Computed values

crystal	space group	functional	mean linear thermal expansion coefficient at 300 K [10⁻⁶/K]	mean Grüneisen parameter at 300 K	heat capacity at constant pressure at 300 K [J/(mol K)]	entropy at 298.15 K [J/(mol K)]
Si3C5	P-43m	PET-OMAD-S (machine-learned potential)	3.065	0.941	100.96	57.448